Simulation summary

Li2NaTaS4 [P-42m]
functional: HSE06
computed E_gap: 4.15 eV